First-principles data

crystal & symmetry & case & theory & remark & result \\
\hline
PrBi2O4I & P4/mmm & conduction-band electrons & r²SCAN+SOC & - & peak τ-scaled power factor σS²/τ at 300 K 2.4 ×10¹⁰ W/(m K² s); peak τ-scaled power factor σS²/τ at 600 K 6.2 ×10¹⁰ W/(m K² s); peak τ-scaled power factor σS²/τ at 900 K 9.9 ×10¹⁰ W/(m K² s) \\
BaPdCuAl5 & Imm2 & - & r2SCAN meta-GGA & - & elastic stiffness C11 148 GPa; elastic stiffness C12 55.5 GPa; elastic stiffness C13 33.0 GPa; elastic stiffness C22 156 GPa; elastic stiffness C23 40.9 GPa; elastic stiffness C33 125 GPa \\
Sr2PtGeN & P2_1/m & - & r2SCAN meta-GGA & - & density of states at the Fermi level 0.37 per eV per atom \\
amorphous Al15.3Y14.1Si8.8O61.8 & - & - & a learned potential & - & mass density (ρ) 3.732 g cm⁻³; number density 77.347 atoms/nm³; ⟨CN_cation⟩ 5.120 \\
LaHf2Co9 & R-3m & - & r2SCAN meta-GGA & - & saturation magnetisation μ_0M_s 0.81 T; spin polarization ratio at the Fermi level -45 % \\
Sb3Se2 & R-3m & - & r²SCAN+rVV10 & - & real permittivity ε′ at 633 nm 25; Im(ε) at 633 nm 24 \\
RhSbTe4 & P2/m & - & HSE06 hybrid DFT & - & theoretical band gap energy E_g of the free-standing monolayer 0.19 eV \\
Pt3Si (110) (C2/m) grown on zinc metasilicate (110) (C2/c) & - & - & r²SCAN+rVV10 & this method failed a lab check: work of separation & work of separation W_sep 1.41 J/m² \\
Zr3TaRu4 & Pmmm & - & r2SCAN meta-GGA & - & nearest-neighbour Ta–Ru distance 2.73 Å; nearest-neighbour Zr–Ru distance 2.78 Å \\
BaCuCrF7 & Cc & - & r²SCAN+U & - & absolute value of the nuclear quadrupole coupling constant of copper 146 MHz; highest-frequency Cu NQR line 73.0 MHz; zz component of the Cr electric-field-gradient tensor in its principal axis system -1.41 ×10²¹ V/m²; (V_xx − V_yy)/V_zz at the Cr site 0.37; absolute value of the nuclear quadrupole coupling constant of chromium 5.11 MHz; highest-frequency Cr NQR line 2.61 MHz \\
Fm-3m Ag(111) on F-43m GaP(111)B & - & - & r²SCAN+rVV10 & this method failed a lab check: work of separation & work of separation W_sep 1.45 J/m² \\
SrCu2O4 & Pbcm & (100) slab, slab: large & the study of adsorption in HSE06 (starting from r²SCAN's structures) & at this coverage & OH adsorption energy (HSE06) 2.17 eV \\
AlSi2Bi & C2/m & - & r²SCAN+rVV10 & - & magnetic moment 0.00 μ_B/atom \\
MgZnSi2Sb3P & P1 & -1.6% uniaxial strain along [001] & DFT (PBEsol) & - & lowest zone-center optical phonon frequency (negative if imaginary) 50.33 cm-1 \\
C7H14Ag2N4S2 & P-1 & - & r²SCAN+rVV10 & - & elastic stiffness C24 -2.1 GPa; elastic stiffness C25 -3.8 GPa; elastic stiffness C26 1.7 GPa; elastic stiffness C34 -0.6 GPa; elastic stiffness C35 -1.0 GPa; elastic stiffness C36 2.6 GPa \\
Y0.9Zr0.1O0.94N0.4/4H-SiC interface & - & - & r²SCAN with hybrid band edges & a learned potential made the glass & valence band offset (hole barrier) 0.678 eV \\
CaF2 & Fm-3m & vacancy-Y pair (Va_Ca–Y_Ca) & PBE0 & the host may rearrange around Y_Ca–v_Ca(+1); the host may rearrange around v_Ca(0) & pairing energy for Y_Ca (q = +1) + Va_Ca (q = 0) → (Y_Ca-Va_Ca) (q = +1) (energy cost of separating the pair) 0.37 eV \\
ScPt2Al & Fm-3m & - & r2SCAN meta-GGA & - & density of states at the Fermi level 0.42 per eV per atom \\
Mn4Rh4BiSb3 & P-43m & - & PET-OMat-S (machine-learned potential) & - & lowest zone-center optical phonon frequency (negative if imaginary) 79.08 cm-1 \\
Rb2NaCaBr5 & Cmc2_1 & - & r²SCAN+rVV10 & - & electron effective mass m* 0.40 mₑ \\
SrIn4Ga & Cmcm & - & r2SCAN meta-GGA & - & R at λ = 450 nm 74 %; R at λ = 550 nm 73 %; R at λ = 633 nm 73 %; R at λ = 650 nm 74 % \\
Rb3Sb2Br9 & P-3m1 & - & BLYP & - & formation enthalpy -1.18 eV per atom \\
Y3AlO6 & Cmc21 & Mg on Al's site, in the growth that favours it most & r²SCAN with HSE06 band edges & further charges may be stable & midgap formation energy -0.21 eV \\
V2Ni6Pd & C2/m & - & r2SCAN meta-GGA & - & plasma energy 2.87 eV; rms Fermi velocity ⟨v_F²⟩^(1/2) 2.11 ×10⁵ m/s; product of electrical resistivity ρ and carrier mean free path λ 13.6 ×10⁻¹⁶ Ω m²; ω_p,min 2.49 eV; maximum Drude plasma frequency 3.09 eV; product of resistivity and electron mean free path along the most favourable axis 11.6 ×10⁻¹⁶ Ω m² \\
Y3Co3Si7 & Amm2 & - & r2SCAN meta-GGA & - & density of states at the Fermi level 0.43 per eV per atom \\
TeOF2 & P2_1 & mobile holes (h⁺) & r²SCAN+SOC & - & peak τ-scaled power factor σS²/τ at 300 K 7.8 ×10¹⁰ W/(m K² s); peak τ-scaled power factor σS²/τ at 600 K 15 ×10¹⁰ W/(m K² s); peak τ-scaled power factor σS²/τ at 900 K 17 ×10¹⁰ W/(m K² s) \\
BF2 & P2_1/c & at 2 GPa & HSE06+D3 & doubtful: it relaxed to a cell whose proportions differ from the given one's by over 8% & lowest zone-center optical phonon frequency (negative if imaginary) 58.54 cm-1 \\
amorphous Al62Hf24Sc14 oxide & - & - & r²SCAN+rVV10 & a learned potential made the glass; this method failed its lab check; its conductivities tend to be low & Allen-Feldman thermal conductivity at 100 K 0.424 W/mK; Allen-Feldman thermal conductivity at 150 K 0.654 W/mK; Allen-Feldman thermal conductivity at 200 K 0.834 W/mK; Allen-Feldman thermal conductivity at 250 K 0.968 W/mK; Allen-Feldman thermal conductivity at 400 K 1.19 W/mK; Allen-Feldman thermal conductivity at 500 K 1.27 W/mK \\
PtU2S4 & Fdd2 & - & r2SCAN meta-GGA & - & occupation n_5d per Pt atom 8.8; occupied Pt 5d band centre relative to the VBM -2.75 eV; occupation n_6d per U atom 2.4; occupation n_5f per U atom 2.9; occupied U 5f band centre relative to the VBM -0.98 eV; occupation n_3p per S atom 4.4 \\
CsK2Mn3(P2O7)2Cl & P2/c & - & r²SCAN+U & - & B_0 44 GPa \\
KYCu2P2 & P-3m1 & - & r2SCAN meta-GGA & - & zz component of the K electric-field-gradient tensor in its principal axis system -2.58 ×10²¹ V/m²; (V_xx − V_yy)/V_zz at the K site 0.00; absolute value of the nuclear quadrupole coupling constant of potassium 3.76 MHz; highest-frequency K NQR line 1.88 MHz; zz component of the Y electric-field-gradient tensor in its principal axis system 0.14 ×10²¹ V/m²; (V_xx − V_yy)/V_zz at the Y site 0.00 \\
Na2Rh2GeS6 & C2/m & - & r2SCAN meta-GGA & - & conduction-band effective mass along b 0.69 mₑ; electron effective mass at 14° from [10−1] 0.83 mₑ; electron effective mass at 7° from [101] 2.3 mₑ \\